Calculated properties

Compound  Symmetry  Method  Cell volume V (10 atoms) [Å³]
tetragonal Zn2SrAs2  P4/nmm  GGA-PBE  220.0